Simulation summary

PET-OMat-S (machine-learned potential) run on hexagonal Ti4AgSiN2 (P-6m2) finished: unit cell volume = 104.7 Å³, number of formula units Z = 1
r2SCAN+SOC run on tetragonal CsMg4PAs2 (P4/mmm) finished: unit cell volume (8 atoms) = 210.8 Å³
mBEEF run on tetragonal MgHfPtZn (P42/mmc) finished: unit cell volume = 132.2 Å³, number of formula units Z = 2
DFT-PBEsol run on trigonal Rh3NiGa2 (P-3m1) finished: unit cell volume (6 atoms) = 77.75 Å³
DFT-PBEsol run on hexagonal Pd6GeSi2 (P-62m) finished: unit cell volume = 127.8 Å³, number of formula units Z = 1
SevenNet-l3i5+D3(BJ) (machine-learned potential) run on monoclinic SrCa2Mg3O6 (C2/m) finished: unit cell volume = 292.6 Å³, number of atoms in the cell = 24, volume per atom = 12.19 Å³
DFT-r2SCAN run on orthorhombic Pt2AuIn (Pmmm) finished: unit cell volume (Z = 1) = 67.40 Å³
HSE12s run on tetragonal WCo2Cu (I4/mmm) finished: unit cell volume = 91.79 Å³, number of atoms in the cell = 8